formula	symmetry	case	theory	remark	result
ScC$_2$	C2/c	-	HSE12s	-	volume 11.5 Å³ per atom
orthorhombic SrGe$_2$	-	-	hybrid DFT (HSE06)	-	theoretical least direct gap 1.04 eV; theoretical band gap with spin-orbit coupling 0.81 eV
amorphous As$_{14}$Te$_{54}$S$_{32}$	-	-	r²SCAN+rVV10	a learned potential made the glass; this method failed its lab check; its conductivities tend to be low	Allen-Feldman thermal conductivity (100 K) 0.134 W/(m K); Allen-Feldman thermal conductivity (150 K) 0.140 W/(m K); Allen-Feldman thermal conductivity (200 K) 0.142 W/(m K); Allen-Feldman thermal conductivity (250 K) 0.144 W/(m K); Allen-Feldman thermal conductivity (400 K) 0.145 W/(m K); Allen-Feldman thermal conductivity (500 K) 0.146 W/(m K)
Rb$_3$Pb$_4$F$_{12}$	Im$\bar{3}$	-	DFT (r2SCAN)	-	plasma frequency 1.92 eV; rms Fermi velocity 4.34 ×10⁵ m/s; resistivity times mean free path 61.7 ×10⁻¹⁶ Ω m²
Zr$_3$O$_3$N$_2$	Cm	nitrogen-site vacancy (V$_{\mathrm{N}}$), site 2a at 0.56 0 0.36, in the growth that favours it most	r²SCAN with HSE06 band edges	further charges may be stable	formation energy with Fermi level in mid gap 1.38 eV
Fe$_2$Co	P$\bar{3}$m1	-	r²SCAN, from the Fermi surface	-	mean plasma frequency 6.02 eV
AlB2-type YSi$_2$(11$\bar{2}$0) on a HfGeO$_4$(112) substrate	-	-	r²SCAN+rVV10	-	shortest distance across 1.65 Å; interface dipole -1.06 eV
Ta$_2$Ru$_3$Si$_2$	R3m	-	DFT (r2SCAN)	-	shear modulus 111 GPa; Young's modulus 290 GPa; Poisson ratio 0.31; density 11.2 g/cm³; hydrostatic bulk modulus 249 GPa; universal anisotropy index 0.04
Co3Ni4Rh	C2/m	-	DFT (r2SCAN)	-	theoretical band gap 0.00 eV
Cd$_4$Te$_6$O$_{13}$Cl$_6$	P$\bar{1}$	arsenic interstitial (As$_{\mathrm{i}}$)	the study of a defect in DD-RSH-CAM (with r²SCAN+rVV10's lattice and size correction)	-	defect's donor level by DD-RSH-CAM, below the conduction-band bottom 2.71 eV; defect's acceptor level by DD-RSH-CAM, above the valence-band top 3.15 eV; defect's deepest level by DD-RSH-CAM, from the nearer band edge 2.71 eV
CaYPd2P2	P-3m1	-	DFT (r2SCAN)	-	absorption of a small sphere in water (400 to 700 nm) 22 μm²/μm³; absorption of a small sphere in water (700 to 1350 nm) 7.9 μm²/μm³
Rb$_2$BaCu	P$\bar{3}$m1	spin-orbit: if heavy	r²SCAN with the coupling to phonons	-	Sommerfeld coefficient γ in r2SCAN, with any correction for spin-orbit coupling 9.13 mJ/(mol K²)
BaSrSn$_2$Te$_4$	P2/m	-	DFT (r2SCAN)	-	lowest optical phonon at the zone centre (negative if imaginary) 27.28 cm⁻¹; mean electronic relative permittivity 10.03; long-wavelength refractive index (mean over directions) 3.167
HfZrCo$_4$B$_4$	P4/mmm	-	DFT (r2SCAN)	-	field gradient Vzz (Hf) -19.2 ×10²¹ V/m²; field gradient's asymmetry (Hf) 0.00; quadrupole coupling size (Hf) 1565 MHz; highest NQR line (Hf) 335 MHz; field gradient Vzz (Zr) -7.07 ×10²¹ V/m²; field gradient's asymmetry (Zr) 0.00
Y3Au2Zn2Si4	Immm	-	DFT (r2SCAN)	-	permittivity at 633 nm (ε1) 4.3; permittivity at 633 nm (ε2) 19
ZrNbAs	Pnma	-	DFT (r2SCAN)	-	plasma frequency 3.09 eV; rms Fermi velocity 3.78 ×10⁵ m/s; resistivity times mean free path 21.1 ×10⁻¹⁶ Ω m²; lowest plasma frequency 2.71 eV; highest plasma frequency 3.28 eV; resistivity times mean free path along best axis 18.4 ×10⁻¹⁶ Ω m²
Ba$_7$Ru$_4$O$_{15}$Cl$_2$	R$\bar{3}$m	-	DFT (r2SCAN)	-	field gradient Vzz (Cl) -0.40 ×10²¹ V/m²; field gradient's asymmetry (Cl) 0.00; quadrupole coupling size (Cl) 0.797 MHz; highest NQR line (Cl) 0.398 MHz
Sr$_2$PtCu$_2$	Immm	-	DFT (r2SCAN)	-	volume 22.4 Å³ per atom
PdAsSe	Pca2$_1$	-	DFT (r2SCAN)	-	energy of formation -0.38 eV per atom
Na$_3$Ba$_3$P$_2$Sb	P$\bar{6}$2m	-	hybrid DFT (HSE06)	-	mean electron mass 0.35 electron masses
TlCuPS3	P21/c	electrons	r²SCAN+SOC	-	Seebeck coefficient at 600 K (doping 1e+18 per cm³) -549 μV/K; Seebeck coefficient at 600 K (doping 1e+19 per cm³) -354 μV/K; Seebeck coefficient at 600 K (doping 1e+20 per cm³) -185 μV/K; Seebeck coefficient at 600 K (doping 1e+21 per cm³) -72 μV/K
NiPd$_5$Au$_2$	Pbam	-	DFT (r2SCAN)	-	nearest neighbours (Ni–Pd) 2.71 Å; nearest neighbours (Pd–Au) 2.73 Å
MgAg$_3$Al$_3$	R$\bar{3}$	-	DFT (r2SCAN)	-	absorption of a small sphere in water (400 to 700 nm) 11 μm²/μm³; absorption of a small sphere in water (700 to 1350 nm) 8.6 μm²/μm³
CdZn$_4$O$_5$	I$\bar{4}$m2	-	DFT (r2SCAN)	signs depend on the cell's orientation	ions' part of the Pockels coefficient (r13) 0.89 pm/V; ions' part of the Pockels coefficient (r51) 1.57 pm/V